compound  space group  case  method  W<sub>adh</sub> with Mg(0001) (DFT, r²SCAN) [J m⁻²]  wetting ratio with the magnesium (0001) surface calculated using the r²SCAN meta-GGA
HoCoNi<sub>2</sub>Be<sub>2</sub>  Cmmm, orthorhombic  partner: Mg(0001)  DFT (r2SCAN)  2.21  1.81